{"formula": "HfMoW2O10", "sg": "No. 8", "xc": "r2SCAN", "unit cell volume (Z = 2) [Å³]": 383.1}